K<sub>2</sub>AsOF<sub>5</sub> (#107) by r2SCAN shifted to the HSE06 gap => threshold energy for direct absorption of 1 per micrometer 5.66 eV, calculated blueshift of the absorption onset from the bandgap 0.08 eV, threshold energy for direct absorption of 10 per micrometer 8.27 eV, α<sub>direct</sub> at λ = 589 nm 0.00 per μm, ideal solar cell efficiency η (thickness L = 0.5 μm, direct absorption) 0.0 %
Pd<sub>4</sub>Cu<sub>3</sub>Bi (#123) by DFT (r2SCAN) => elastic shear modulus 41.9 GPa, Young modulus 115 GPa, Poisson's ratio ν 0.37, calculated density 11.5 g cm⁻³, bulk modulus (K) 150 GPa, universal anisotropy index A^U 1.1